First-principles data

[WC] L21 ZrAu₂In: lowest optical phonon at the zone centre (negative if imaginary) = 92.61 cm⁻¹
[r²SCAN] MoCu₂ [No. 139]: lowest optical phonon at the zone centre (negative if imaginary) = 153.9 cm⁻¹
[PET-OMat-S (machine-learned potential)] Ni₂TiAl [No. 225]: lowest optical phonon at the zone centre (negative if imaginary) = 107.4 cm⁻¹
[GGA-PBEsol] tantalum pentoxide (Ta₂O₅) [No. 65], [001], [100] shear strain component = +1.5%: lowest optical phonon at the zone centre (negative if imaginary) = 12.30 cm⁻¹, mean electronic relative permittivity = 5.514, long-wavelength refractive index (mean over directions) = 2.348; vs experimental value: unstrained Ta2O5 (phase not stated): electronic permittivity 4.84 (refractive index squared), refractive index 2.28 (at 400 nm)